Calculated properties

We ran r²SCAN+rVV10 shifted to the HSE06 gap on HgICl2 (P-1) and found that its direct optical absorption onset E_onset at 10 μm⁻¹ is 0.70 eV.